Calculated properties

| compound | space group | case | functional | remark | electronic specific-heat coefficient γ [mJ/(mol K²)] | measured |
|---|---|---|---|---|---|---|
| strontium rhodium oxide (SrRh₂O₆) | P-31m | (11-20) facet, 7.8 Å thin film | PBEsol+DMFT | - | 20.421 | - |
| 1T-NbS₂ | - | - | PBEsol+DMFT | - | 5.448 | NbS2 (phase not stated): Sommerfeld coefficient = 10.71 mJ/(mol K²) |
| V4AlC2P | P-6m2 | (11-20) surface, 4.4 Å film | PBEsol+DMFT | - | 18.136 | - |
| Ca2Ag2CuNi7 | Pm | - | PBEsol+DMFT | - | 63.79 | - |
| Pb2RuTaO6 | P4/mmm | -1% biaxial strain in the (110) plane | PBEsol+DMFT | - | 24.56 | - |
| V2Sn3Te10 | C2/m | - | PBEsol+DMFT | - | 74.30 | - |
| Sc3Pd2Au | P4/mmm | - | PBEsol+DMFT | - | 10.254 | - |
| K2Ni4TeSe3 | Amm2 | - | PBEsol+DMFT | - | 31.70 | - |
| VSnSe2Te2 | P2/m | - | PBEsol+DMFT | not the ground state | 19.956 | - |
| TaCo2Al | Fm-3m | - | PBEsol+DMFT | - | 20.092 | - |
| VZrCN | P4mm | keeping the TiZrCN lattice | PBEsol+DMFT | - | 12.624 | - |
| Rh6CuNiAl4 | I4/mmm | - | PBEsol+DMFT | - | 29.76 | - |
| Zr₂Ti₂GeSi | P4mm | (001) in-plane biaxial strain of -1% | PBEsol+DMFT | - | 15.798 | - |
| palladium platinum silicide (PdPt₇Si₄) | I-42m | - | PBEsol+DMFT | - | 6.64 | - |
| intermetallic VNi₂Ga | I4/mmm | (1 0 0) facet, 5.9 Å thin film | PBEsol+DMFT | - | 22.468 | - |
| intermetallic CaZr₂Mo | P4/mmm | - | PBEsol+DMFT | - | 8.728 | - |